Calculated properties

MgCdSi₂As₄ (I4̄) / HSE06 + SOC / thermoelectric power of the undoped crystal at 900 K with density-of-states scattering: -706 μV/K
Si₂Te (Cmcm) / HSE06 + SOC / thermoelectric power of the undoped crystal at 300 K with density-of-states scattering: -13 μV/K / thermoelectric power of the undoped crystal at 600 K with density-of-states scattering: 0 μV/K / thermoelectric power of the undoped crystal at 900 K with density-of-states scattering: 12 μV/K
Hf₃PN₆ (Cmc2₁) / r²SCAN + SOC (remark: The undoped crystal's own electrons and holes change the coefficient by 10 μV/K or more up to 10²¹ per cm³ at 300 K, up to 10²¹ at 600 K and up to 10²¹ at 900 K, and the second set's often at heavier doping and lower temperature too. Those values, of which some even have their sign reversed, hang on the overlap, and on giving electrons and holes the same relaxation time. r2SCAN can close a real gap. HSE06 gives these bands no gap) / thermoelectric power of the undoped crystal at 300 K with density-of-states scattering: -13 μV/K / thermoelectric power of the undoped crystal at 600 K with density-of-states scattering: -22 μV/K / thermoelectric power of the undoped crystal at 900 K with density-of-states scattering: -29 μV/K
CaAgBi (P63mc) / HSE06 + SOC / thermoelectric power of the undoped crystal at 300 K with density-of-states scattering: 62 μV/K / thermoelectric power of the undoped crystal at 600 K with density-of-states scattering: 66 μV/K / thermoelectric power of the undoped crystal at 900 K with density-of-states scattering: 58 μV/K
BaTiSe3 (P63/mmc) / r²SCAN + SOC (remark: The undoped crystal's own electrons and holes change the coefficient by 10 μV/K or more up to 10²¹ per cm³ at 300 K, up to 10²¹ at 600 K and up to 10²¹ at 900 K, and the second set's often at heavier doping and lower temperature too. Those values, of which some even have their sign reversed, hang on the overlap, and on giving electrons and holes the same relaxation time. r2SCAN can close a real gap. HSE06 gives these bands no gap) / thermoelectric power of the undoped crystal at 300 K with density-of-states scattering: -28 μV/K / thermoelectric power of the undoped crystal at 600 K with density-of-states scattering: -42 μV/K / thermoelectric power of the undoped crystal at 900 K with density-of-states scattering: -45 μV/K
Rb₂Se₃ (Cmc2₁) / HSE06 + SOC / thermoelectric power of the undoped crystal at 900 K with density-of-states scattering: -892 μV/K
SnTeSe₄ (P2/m) / r²SCAN + SOC (remark: The undoped crystal's own electrons and holes change the coefficient by 10 μV/K or more up to 10²⁰ per cm³ at 300 K, up to 10²⁰ at 600 K and up to 10²¹ at 900 K, and the second set's often at heavier doping and lower temperature too. Those values hang on the overlap, and on giving electrons and holes the same relaxation time. r2SCAN can close a real gap. HSE06 gives these bands a gap of 0.22 eV) / thermoelectric power of the undoped crystal at 300 K with density-of-states scattering: -81 μV/K / thermoelectric power of the undoped crystal at 600 K with density-of-states scattering: -80 μV/K / thermoelectric power of the undoped crystal at 900 K with density-of-states scattering: -74 μV/K
SrSnSeS (Pmm2) / HSE06 + SOC / thermoelectric power of the undoped crystal at 300 K with density-of-states scattering: 265 μV/K / thermoelectric power of the undoped crystal at 600 K with density-of-states scattering: 106 μV/K / thermoelectric power of the undoped crystal at 900 K with density-of-states scattering: 50 μV/K
Cu₂CdSnTe₃Se (Cm) / r²SCAN + SOC (remark: The undoped crystal's own electrons and holes change the coefficient by 10 μV/K or more up to 10¹⁹ per cm³ at 300 K, up to 10²⁰ at 600 K and up to 10²⁰ at 900 K, and the second set's often at heavier doping and lower temperature too. Those values, of which some even have their sign reversed, hang on the gap, and on giving electrons and holes the same relaxation time. r2SCAN usually makes a gap too narrow. HSE06 gives these bands a gap of 0.51 eV) / thermoelectric power of the undoped crystal at 300 K with density-of-states scattering: -119 μV/K / thermoelectric power of the undoped crystal at 600 K with density-of-states scattering: -103 μV/K / thermoelectric power of the undoped crystal at 900 K with density-of-states scattering: -84 μV/K
DyAgTe₂ (P4̄2₁m) / r²SCAN + SOC (remark: The undoped crystal's own electrons and holes change the coefficient by 10 μV/K or more up to 10¹⁸ per cm³ at 900 K, and the second set's often at heavier doping and lower temperature too. Those values hang on the gap, and on giving electrons and holes the same relaxation time. r2SCAN usually makes a gap too narrow. In the DFT code and without spin-orbit coupling, HSE06 gives these bands a gap of 1.42 eV) / thermoelectric power of the undoped crystal at 600 K with density-of-states scattering: 412 μV/K / thermoelectric power of the undoped crystal at 900 K with density-of-states scattering: 250 μV/K
BiCuMo2O8 (P1) / HSE06 + SOC / thermoelectric power of the undoped crystal at 900 K with density-of-states scattering: -581 μV/K
HfAuGa (P6̄m2) / r²SCAN + SOC (remark: The undoped crystal's own electrons and holes change the coefficient by 10 μV/K or more up to 10²¹ per cm³ at 300 K, up to 10²¹ at 600 K and up to 10²¹ at 900 K, and the second set's often at heavier doping and lower temperature too. Those values, of which some even have their sign reversed, hang on the overlap, and on giving electrons and holes the same relaxation time. HSE06 gives these bands no gap) / thermoelectric power of the undoped crystal at 300 K with density-of-states scattering: 70 μV/K / thermoelectric power of the undoped crystal at 600 K with density-of-states scattering: 98 μV/K / thermoelectric power of the undoped crystal at 900 K with density-of-states scattering: 86 μV/K
ScSbTe₃ (Pnma) / r²SCAN + SOC (remark: The undoped crystal's own electrons and holes change the coefficient by 10 μV/K or more up to 10¹⁸ per cm³ at 600 K and up to 10¹⁹ at 900 K, and the second set's often at heavier doping and lower temperature too. Those values hang on the gap, and on giving electrons and holes the same relaxation time. r2SCAN usually makes a gap too narrow. HSE06 gives these bands a gap of 0.95 eV) / thermoelectric power of the undoped crystal at 600 K with density-of-states scattering: -101 μV/K / thermoelectric power of the undoped crystal at 900 K with density-of-states scattering: -54 μV/K
Sb4Se3 (R-3m) / HSE06 + SOC / thermoelectric power of the undoped crystal at 300 K with density-of-states scattering: 97 μV/K / thermoelectric power of the undoped crystal at 600 K with density-of-states scattering: 59 μV/K / thermoelectric power of the undoped crystal at 900 K with density-of-states scattering: 35 μV/K
Ge₅TeSe₄ (C2/m) / HSE06 + SOC / thermoelectric power of the undoped crystal at 300 K with density-of-states scattering: 499 μV/K / thermoelectric power of the undoped crystal at 600 K with density-of-states scattering: 287 μV/K / thermoelectric power of the undoped crystal at 900 K with density-of-states scattering: 201 μV/K
Ba₂ZnBiSb (Cmc2₁) / HSE06 + SOC / thermoelectric power of the undoped crystal at 300 K with density-of-states scattering: -378 μV/K / thermoelectric power of the undoped crystal at 600 K with density-of-states scattering: -201 μV/K / thermoelectric power of the undoped crystal at 900 K with density-of-states scattering: -129 μV/K
Ba₂Bi₂S₅ (C2/m) / r²SCAN + SOC (remark: The undoped crystal's own electrons and holes change the coefficient by 10 μV/K or more up to 10¹⁸ per cm³ at 900 K, and the second set's often at heavier doping and lower temperature too. Those values hang on the gap, and on giving electrons and holes the same relaxation time. r2SCAN usually makes a gap too narrow. HSE06 gives these bands a gap of 1.28 eV) / thermoelectric power of the undoped crystal at 600 K with density-of-states scattering: -131 μV/K / thermoelectric power of the undoped crystal at 900 K with density-of-states scattering: -52 μV/K
Zn2GeSiAs4 (I-42m) / HSE06 + SOC / thermoelectric power of the undoped crystal at 300 K with density-of-states scattering: -197 μV/K / thermoelectric power of the undoped crystal at 600 K with density-of-states scattering: -257 μV/K / thermoelectric power of the undoped crystal at 900 K with density-of-states scattering: -215 μV/K
BaAg2Se2 (P-3m1) / r²SCAN + SOC (remark: The undoped crystal's own electrons and holes change the coefficient by 10 μV/K or more up to 10¹⁸ per cm³ at 900 K, and the second set's often at heavier doping and lower temperature too. Those values hang on the gap, and on giving electrons and holes the same relaxation time. r2SCAN usually makes a gap too narrow. HSE06 gives these bands a gap of 1.50 eV) / thermoelectric power of the undoped crystal at 600 K with density-of-states scattering: -880 μV/K / thermoelectric power of the undoped crystal at 900 K with density-of-states scattering: -594 μV/K
chalcopyrite zinc tin nitride / HSE06 + SOC / thermoelectric power of the undoped crystal at 900 K with density-of-states scattering: -608 μV/K
Ba₃Bi₂TeO₉ (P3̄c1) / r²SCAN + SOC / thermoelectric power of the undoped crystal at 900 K with density-of-states scattering: -936 μV/K
antifluorite dipotassium hexachloroplatinate / r²SCAN + SOC / thermoelectric power of the undoped crystal at 900 K with density-of-states scattering: -1005 μV/K
CuZn2AlTe4 (I-42m) / r²SCAN + SOC / thermoelectric power of the undoped crystal at 900 K with density-of-states scattering: -754 μV/K
In₂AlP₃ (I4̄m2) / r²SCAN + SOC / thermoelectric power of the undoped crystal at 900 K with density-of-states scattering: -853 μV/K
MgCd₃Te₄ (Amm2) / HSE06 + SOC / thermoelectric power of the undoped crystal at 900 K with density-of-states scattering: -914 μV/K
Mg₃Hf₂TiN₆ (C2/m) / HSE06 + SOC / thermoelectric power of the undoped crystal at 900 K with density-of-states scattering: -448 μV/K
K₂GeAs₂ (Ibam) / HSE06 + SOC / thermoelectric power of the undoped crystal at 900 K with density-of-states scattering: -164 μV/K
shandite Co₃InSnS₂ / HSE06 + SOC / thermoelectric power of the undoped crystal at 600 K with density-of-states scattering: 461 μV/K / thermoelectric power of the undoped crystal at 900 K with density-of-states scattering: 313 μV/K
Ba4Si2Te5Se3 (P1) / r²SCAN + SOC / thermoelectric power of the undoped crystal at 900 K with density-of-states scattering: 201 μV/K